Within vdW-DF3-opt2, BeBr2 (space group Ibam) is found to have a calculated bandgap energy of 5.09 eV.

Sr3Ga2P4 (space group #15) was studied in G0W0 with spin-orbit coupling, where its calculated bandgap energy equals 2.04 eV.

Within HSE06+D3, Sb2SiSe5 (space group C2/m) is found to have a calculated bandgap energy of 0.76 eV.

HfSiP2 (space group Pm) was studied in rVV10, where its calculated bandgap energy equals 0.00 eV.

Within PBE0, Cs2CaCl4 (space group #139) is found to have a calculated bandgap energy of 7.09 eV.

Within evGW0@r2SCAN, BaSr2Sc2O6 (space group I4/mmm) is found to have a calculated bandgap energy of 3.39 eV.

Y3BiO6 (space group R-3) was studied in HSE06, where its calculated bandgap energy equals 3.87 eV.

CdBe5Se6 (space group P31m) was studied in HSE06, where its calculated bandgap energy equals 3.87 eV.

Within r2SCAN, CaMgIr (space group #62) is found to have a calculated bandgap energy of 0.00 eV.

Within r2SCAN+rVV10, AgCdGaTe3 (space group #20) is found to have a calculated bandgap energy of 0.81 eV.

MgZrGa6 (space group #123) was studied in PBEsol, where its calculated bandgap energy equals 0.00 eV.

Rb2KMg3H9 (space group #166) was studied in HSE06, where its calculated bandgap energy equals 3.93 eV.